Simulation summary

Be2SeTe (I-42d) | PET-OMAD-S (machine-learned potential) | min. optical phonon freq. at Γ (imag. as negative): 104.3 cm⁻¹ | mean linear expansion coefficient α at room temperature: 7.527 ppm/K | Grüneisen constant γ at room temperature: 0.879 | constant-pressure heat capacity at room temperature: 81.40 J/(mol K) | S(298.15 K): 98.20 J/(mol K)
amorphous Hf68Ba19Al13 oxynitride with 31% N | r2SCAN+rVV10 (remark: a learned potential made the glass) | vibrational contribution to the entropy at room temperature: 2.65 k_B per atom | zero point energy E_ZP: 66.0 meV per atom
intermetallic BaCaBi (No. 139) | r2SCAN+rVV10 | E_hull: 0.0 meV per atom | atomisation energy per atom: 3.38 eV/atom | electronic density of states at the Fermi level N(E_F): 0.13 per eV per atom | band-structure Sommerfeld coefficient γ_band: 0.93 mJ/(mol K²) | density ρ: 5.50 g/cm3 | E_form (SOC): -1.026 eV/atom
titanium vanadium nitride (Ti₃VN) (No. 221) | DFT-r2SCAN | E_hull: 82 meV per atom | atomisation energy per atom: 5.50 eV/atom | electronic density of states at the Fermi level N(E_F): 0.68 per eV per atom | band-structure Sommerfeld coefficient γ_band: 8.00 mJ/(mol K²) | density ρ: 4.98 g/cm3
Li5NBr2 (Immm) | DFT-r2SCAN | constant-volume heat capacity at 50 K: 42.4 J/(mol K) | constant-volume heat capacity at 100 K: 84.8 J/(mol K) | constant-volume heat capacity at 200 K: 137.6 J/(mol K) | constant-volume heat capacity at 298 K: 164.0 J/(mol K) | constant-volume heat capacity at 600 K: 188.8 J/(mol K) | constant-volume heat capacity at 1000 K: 195.2 J/(mol K)
lanthanum cobalt silicide (LaCoSi₃) (No. 107) | DFT-r2SCAN | constant-volume heat capacity at 50 K: 19.5 J/(mol K) | constant-volume heat capacity at 100 K: 58.0 J/(mol K) | constant-volume heat capacity at 200 K: 98.5 J/(mol K) | constant-volume heat capacity at 298 K: 111.5 J/(mol K) | constant-volume heat capacity at 600 K: 121.0 J/(mol K) | constant-volume heat capacity at 1000 K: 123.5 J/(mol K)
MgGaTiP₃O₁₂ (No. 161) | r2SCAN+U, quasi-harmonic to first order, at constant pressure, with the electrons' part, if any | constant-pressure heat capacity C_p at room temperature calculated with r2SCAN+U: 292 J/(mol K)
NbPt3 (P4/mmm), on the lattice of MoPt3 | PBEsol+DMFT | Sommerfeld constant: 7.388 mJ/(mol K²)
lanthanum ruthenium copper carbide (La₂RuCuC) (No. 123) | DFT-r2SCAN | E_hull: 80 meV per atom | atomisation energy per atom: 5.35 eV/atom | electronic density of states at the Fermi level N(E_F): 0.48 per eV per atom | band-structure Sommerfeld coefficient γ_band: 5.65 mJ/(mol K²) | density ρ: 6.95 g/cm3
Heusler SnPd₂Dy | DFT-r2SCAN (remark: 4f levels left out) | E_hull: 15 meV per atom | electronic density of states at the Fermi level N(E_F): 0.46 per eV per atom | band-structure Sommerfeld coefficient γ_band: 4.36 mJ/(mol K²) | density ρ: 10.74 g/cm3 | E_form (SOC): -0.904 eV/atom
intermetallic ZrMnAl₂ (No. 63) | DFT-r2SCAN | E_hull: 70 meV per atom | atomisation energy per atom: 4.44 eV/atom | electronic density of states at the Fermi level N(E_F): 0.28 per eV per atom | band-structure Sommerfeld coefficient γ_band: 2.64 mJ/(mol K²) | density ρ: 4.89 g/cm3
yttrium indium nitride (Y₇In₃N₂) (No. 65) | DFT-r2SCAN | E_hull: 39 meV per atom | atomisation energy per atom: 4.85 eV/atom | electronic density of states at the Fermi level N(E_F): 0.39 per eV per atom | band-structure Sommerfeld coefficient γ_band: 11.2 mJ/(mol K²) | density ρ: 5.93 g/cm3
barium indium oxide (Ba₄In₂O) (No. 141) | DFT-r2SCAN | E_hull: 10 meV per atom | atomisation energy per atom: 3.41 eV/atom | electronic density of states at the Fermi level N(E_F): 0.07 per eV per atom | band-structure Sommerfeld coefficient γ_band: 1.26 mJ/(mol K²) | density ρ: 5.64 g/cm3
Sr₂Ge (distrontium germanide) (No. 225) | DFT-PBEsol | mean linear expansion coefficient α at room temperature: 15.37 ppm/K | Grüneisen constant γ at room temperature: 1.227 | constant-pressure heat capacity at room temperature: 74.55 J/(mol K) | S(298.15 K): 134.34 J/(mol K)
yttrium aluminum nitride (YAlN₂) (No. 12) | PET-OMAD-S (machine-learned potential) | min. optical phonon freq. at Γ (imag. as negative): 152.2 cm⁻¹ | mean linear expansion coefficient α at room temperature: 4.760 ppm/K | Grüneisen constant γ at room temperature: 0.824 | constant-pressure heat capacity at room temperature: 73.52 J/(mol K) | S(298.15 K): 67.20 J/(mol K)
Ba₄GeBi (No. 15) | DFT-r2SCAN | E_hull: 70 meV per atom | atomisation energy per atom: 3.15 eV/atom | electronic density of states at the Fermi level N(E_F): 0.45 per eV per atom | band-structure Sommerfeld coefficient γ_band: 6.36 mJ/(mol K²) | density ρ: 5.05 g/cm3 | E_form (SOC): -0.758 eV/atom
LaY2In9 (P4/mmm) | DFT-r2SCAN | E_hull: 2 meV per atom | atomisation energy per atom: 3.36 eV/atom | electronic density of states at the Fermi level N(E_F): 0.46 per eV per atom | band-structure Sommerfeld coefficient γ_band: 13.0 mJ/(mol K²) | density ρ: 7.36 g/cm3
MgZrO3 (R-3) | first-order quasi-harmonic phonons in HSE06 (with r2SCAN's k-mesh correction) | average linear thermal expansion coefficient at room temperature (HSE06): 8.7 ppm/K | HSE06 average coefficient of linear thermal expansion between 300 and 1000 K: 10.27 ppm/K | thermodynamic Grüneisen parameter at room temperature calculated with the HSE06 hybrid functional: 1.42 | thermal pressure coefficient γ_V at room temperature calculated with HSE06: 3.88 MPa/K | K_R (300 K, HSE06): 146.6 GPa | HSE06 isobaric heat capacity at room temperature: 96.5 J/(mol K)
niobium palladium phosphide (Nb₅Pd₄P₄) (No. 87) | DFT-r2SCAN | E_hull: 18 meV per atom | atomisation energy per atom: 5.60 eV/atom | electronic density of states at the Fermi level N(E_F): 0.41 per eV per atom | band-structure Sommerfeld coefficient γ_band: 12.6 mJ/(mol K²) | density ρ: 8.62 g/cm3
co-substituted Au₅Sn (Pd on 8/20 Au sites, Bi on 2/4 Sn sites) | DFT-r2SCAN | excess volume relative to the pure elements: -7.46 % | heat of formation (ΔH_form): -0.162 eV/atom | energy relative to competing phases: 0.069 eV/atom
hafnium zinc germanide (Hf₄ZnGe) (No. 124) | DFT-r2SCAN | E_hull: 41 meV per atom | atomisation energy per atom: 5.55 eV/atom | electronic density of states at the Fermi level N(E_F): 0.87 per eV per atom | band-structure Sommerfeld coefficient γ_band: 12.24 mJ/(mol K²) | density ρ: 12.23 g/cm3 | E_form (SOC): -0.419 eV/atom
intermetallic MnCuAl (No. 129) | PBEsol+DMFT | Sommerfeld constant: 8.073 mJ/(mol K²)
praseodymium palladium germanide (PrPd₂Ge) (No. 62) | DFT-r2SCAN | E_hull: 0.0 meV per atom | electronic density of states at the Fermi level N(E_F): 0.40 per eV per atom | band-structure Sommerfeld coefficient γ_band: 3.80 mJ/(mol K²) | density ρ: 9.10 g/cm3
hafnium cobalt boride (HfCo₄B₄) (No. 86) | DFT-r2SCAN | E_hull: 51 meV per atom | atomisation energy per atom: 5.99 eV/atom | electronic density of states at the Fermi level N(E_F): 0.21 per eV per atom | band-structure Sommerfeld coefficient γ_band: 4.32 mJ/(mol K²) | density ρ: 9.26 g/cm3 | E_form (SOC): -0.433 eV/atom